Simulation summary

r2SCAN+rVV10 predicts that LaSbSe (space group P4/nmm) has an interband ε2 (3 eV) of 7.7 and an interband ε2 (5 eV) of 9.6. r²SCAN gives Sr4Au3Sn (space group Pmm2) an interband ε2 (3 eV) of 6.5 and an interband ε2 (5 eV) of 4.6.